* antifluorite Na₂O: PBEsol VRH shear modulus G 32.21 GPa, Young's modulus E in the Hill approximation 79.14 GPa, elastic stiffness constant C11 107.3 GPa, elastic stiffness constant C12 19.21 GPa, elastic stiffness constant C44 26.06 GPa, Hill-averaged Poisson ratio 0.229
* Zn₃MgY₂ (P-3m1): r2SCAN (remark: metallic, and in good metals electrons carry most of the heat) K/G 1.75, longitudinal speed of sound 4.61 km s⁻¹, S-wave velocity VS 2.62 km s⁻¹, mean sound speed 2.92 km s⁻¹, ΘD 316 K, minimum lattice thermal conductivity κ_min 0.73 W/mK
* IrCrTa₂ (P4/mmm), external pressure of 16 GPa: HSEsol lowest optical-branch frequency at the BZ center (negative for an imaginary mode) 122.7 cm-1
* GdS₂H (P2₁/m): r2SCAN m*_DOS (electrons) 1.4 m_0, conduction-band effective DOS at room temperature 4.1e+19 cm⁻³, separation between the lowest conduction band and the next one of the same spin 0.32 eV, hole effective mass mp* 0.73 m_0, hole density-of-states effective mass 2.5 m_0, effective density of states in the valence band at room temperature 9.7e+19 cm⁻³
* ZnMg₇ (P-6m2), ε_[1-100] = -0.5%, uniaxial: HSE06 calculated VBM–CBM gap 0.00 eV
* Al₅Ni₃PtIr (P4mm): BEEF-vdW volume per atom 13.1 Å3/atom
* Ba₂Ge (Pnma): r2SCAN principal EFG component Vzz at the Ge site 0.79 ×10²¹ V/m², Ge-site field-gradient asymmetry parameter 0.15, Ge NQCC (absolute value) 3.74 MHz, position of the highest-frequency peak in the germanium NQR spectrum 0.623 MHz
* GaMn₂C (R-3m): r2SCAN density 7.03 g/cm3, energy relative to the most stable decomposition products 28 meV/atom, cohesive energy Ec 4.37 eV per atom, DOS at EF 0.27 per eV per atom [experimental value: GaMn2C (P63/mmc): density = 6.96 g/cm³ (theoretical density from lattice parameters)]
* AuZn3 (P63/mmc): r2SCAN Im ε_inter at ħω = 3 eV 18, Im ε_inter at ħω = 5 eV 3.2
* VWC₂ (Pmm2): HSE06 lowest optical-branch frequency at the BZ center (negative for an imaginary mode) 193.8 cm-1
* (301)-oriented CrH₂ surface (I4/mmm): r2SCAN surface energy 0.94 J/m^2
* RhIrCa₂N₂ (Pmmm), with the lattice vectors of Sr₂IrRhN₂: r2SCAN lowest optical-branch frequency at the BZ center (negative for an imaginary mode) 55.49 cm-1
* CdHgTe₂ (Pmn2₁): HSE06 calculated minimum direct energy gap 0.72 eV, calculated energy gap including spin-orbit interaction 0.43 eV, calculated minimum direct band gap with spin-orbit coupling 0.43 eV
* In2TeSe2 (I41md), holes: HSE06 + SOC thermopower at room temperature for a doping level of 1e+18 cm⁻³ 434 μV K⁻¹, thermopower at room temperature for a doping level of 1e+19 cm⁻³ 244 μV K⁻¹, thermopower at room temperature for a doping level of 1e+20 cm⁻³ 102 μV K⁻¹, thermopower at room temperature for a doping level of 1e+21 cm⁻³ 59 μV K⁻¹
* alpha-CaF₂: r2SCAN bulk modulus B0 90 GPa [experimental value: bulk modulus = 86.3 GPa (fluorite, 298 K, adiabatic, from single-crystal constants)]
* Fe₂B₂O₅ (P-1): r2SCAN+D4 (remark: in its own antiferromagnetic order) magnetic moment per atom 0.00 μ_B/atom